Simulation summary

Compound  Symmetry  Functional  Result
B2 NiHf  -  LDA  unit cell volume (2 atoms) 29.96 Å³; volume per atom 14.98 Å³
YRbP4O12  P21/c, #14  r²SCAN  unit cell volume 963.4 Å³; number of atoms in the cell 72
AgLa4BiO4  Cmmm  PBE  unit cell volume (Z = 2) 459.6 Å³; volume per atom 22.98 Å³
Ga5InNi4  Cm, #8  PET-OMat-S (machine-learned potential)  unit cell volume (20 atoms) 295.0 Å³